Crystal	Symmetry	Functional	Result
PtLa4N2	Cmcm, #63	DFT-r2SCAN	E_above_hull 87 meV per atom; atomisation energy per atom 5.62 eV atom⁻¹; N(E_F) 0.69 per eV per atom; γ_bare 11.34 mJ/(mol K²); volumetric mass density 8.08 g/cc; E_form (SOC) -1.184 eV atom⁻¹
ZrMg14Y	Pm, #6	DFT-r2SCAN	E_above_hull 34 meV per atom; atomisation energy per atom 2.10 eV atom⁻¹; N(E_F) 0.40 per eV per atom; γ_bare 15.2 mJ/(mol K²); volumetric mass density 2.32 g/cc
Ta6NiRh5	Immm	DFT-r2SCAN	E_above_hull 45 meV per atom; atomisation energy per atom 7.07 eV atom⁻¹; N(E_F) 0.72 per eV per atom; γ_bare 20.4 mJ/(mol K²); volumetric mass density 14.95 g/cc; E_form (SOC) -0.444 eV atom⁻¹
Y2ScZn	P4mm	DFT-r2SCAN	E_above_hull 58 meV per atom; atomisation energy per atom 3.59 eV atom⁻¹; N(E_F) 0.88 per eV per atom; γ_bare 8.28 mJ/(mol K²); volumetric mass density 4.62 g/cc